First-principles data

Calculations on the (101̄0) face of trigonal Cs₂SrMnBr₆ [P3̄m1, #164] (20.0 Å slab) with r2SCAN yield a surface ionization energy of 5.36 eV. Calculations on orthorhombic TiMoN₂ [Pmmn, #59] with r²SCAN+DMFT at 600 K, paramagnetic yield a mass enhancement by DMFT of 1.11, an instantaneous local moment by DMFT of 1.621 μB and a paramagnet's gap by DMFT of 0.0 eV. Calculations on tetragonal Mn₂Fe₃ [P4/mmm, #123] with r2SCAN yield a computed band gap of 0.00 eV. With r²SCAN+SOC, we obtain for PtRuCuAl3 [Pmm2] a formation energy of -0.29 eV per atom. Calculations on triclinic C₆H₁₇GeN₃S₃ [P1̄, #2] with r²SCAN+rVV10 yield a field gradient Vzz (Ge) of 7.78 ×10²¹ V/m², a field gradient's asymmetry (Ge) of 0.78, a quadrupole coupling size (Ge) of 36.9 MHz and a highest NQR line (Ge) of 5.83 MHz. With HSE06, we obtain for TiC(111)/4H-SiC(0001) interface with W substituted for Ti (areal density 3.05 × 10¹⁴ cm⁻²) (remark: the cell has a built-in field; an idealized interface; the same calculation in r2SCAN failed its lab check on Si and Ge) an electron barrier of 1.20 eV and a hole barrier of 1.94 eV. Calculations on monoclinic C₁₄H₁₄CoO₇ [C2/c, #15] with r²SCAN+rVV10 yield an energy above hull of 128 meV/atom, a cohesive energy of 5.09 eV/atom and a density of 1.81 g/cm³. Calculations on TiAl₃(101) [I4/mmm] on YNbO₄(010) [C2/c] with r²SCAN+rVV10 yield a shortest distance across of 1.83 Å and an interface dipole of 0.124 eV. Calculations on monoclinic ordered PtRuGe₀.₅Si₁.₅ [Pm, #6] (at the lattice parameters of Pt₂Ni₂GeSi₃) with LDA yield a density of states within about 0.2 eV of the Fermi level of 0.572 states/eV per atom. With HSE06, we obtain for trigonal LiZrSe₂ [P3̄m1, #164] (under uniaxial strain of -1.5% in the [0001] direction) a computed band gap of 0.00 eV. With r2SCAN, we obtain for rhombohedral Sm₂Co₅Ga₂ [R3̄m, #166] a states at the Fermi level per eV per atom of its element (Sm 5d) of 0.36, a states at the Fermi level per eV per atom of its element (Co 3d) of 0.67, a states at the Fermi level per eV per atom of its element (Ga 4s) of 0.030 and a states at the Fermi level per eV per atom of its element (Ga 4p) of 0.19. With r²SCAN+rVV10, we obtain for orthorhombic CuP₄Se₄I [Cmce, #64] a mean Bader basin volume (Cu) of 14.6 Å³, a mean Bader basin volume (P) of 19.7 Å³, a mean Bader basin volume (Se) of 32.8 Å³ and a mean Bader basin volume (I) of 44.5 Å³. With HSE06, we obtain for tetragonal ordered Cs₁.₅Rb₀.₅Se [I4̄2d, #122] a volume of 48.7 Å³ per atom. Calculations on triclinic C₁₃H₁₄N₆O₃ [P1̄, #2] with r²SCAN+rVV10 yield an electron mass (at 12° from b) of 14 m_e and an electron mass (at 20° from [101]) of 46 m_e. Calculations on hexagonal Zr₂SiC [P6₃/mmc, #194] ((0001) biaxial strain, ε∥ = +1%, ε⊥ = 0) with r²SCAN-L yield a density of states within about 0.2 eV of the Fermi level of 0.403 states/eV per atom. Calculations on orthorhombic dicobalt silicide [Pnma, #62] with PBEsol yield a formation energy of -0.54 eV per atom. As measured, it has a formation enthalpy of -27.6 kcal/mol, or -0.399 eV/atom (298 K, listed as formation energy).